Simulation summary

formula & symmetry & method & result \\
\hline
Cd2Be2SSe3 & Amm2 & PBEsol & unit cell volume 338.4 Å³; number of formula units Z 2 \\
trigonal cesium hexafluorozirconate & P-3m1 & r2SCAN & unit cell volume (Z = 1) 175.7 Å³ \\
hexagonal HfOs2 & P63/mmc & r2SCAN & unit cell volume (Z = 4) 198.1 Å³ \\
trigonal ZrTiNi2Au2Al2 & P3m1 & LDA & unit cell volume (8 atoms) 121.4 Å³ \\
monoclinic CaY3Co & C2/m & r2SCAN & unit cell volume 608.0 Å³; number of formula units Z 4 \\
hexagonal molybdenum trioxide & P6322 & r2SCAN & unit cell volume 352.8 Å³; number of formula units Z 6; volume per atom 14.70 Å³ \\
orthorhombic Cd4SSe2Te & Amm2 & PET-OMAD-S (machine-learned potential) & unit cell volume (16 atoms) 458.9 Å³ \\
orthorhombic CrV2C & Cmcm & PBEsol & unit cell volume 161.8 Å³; number of atoms in the cell 16 \\
CsLi2Cl2I & P21/m & PBEsol & unit cell volume 366.7 Å³; number of atoms in the cell 12 \\
BaMg4Ga2 & Cmmm & r2SCAN & unit cell volume 349.2 Å³; number of atoms in the cell 14 \\
tetragonal CrIr2Ag & P4/mmm & r2SCAN & unit cell volume 1050 Å³; number of atoms in the cell 72 \\
cubic FeRh2In & Fm-3m & PBEsol & unit cell volume (16 atoms) 234.3 Å³ \\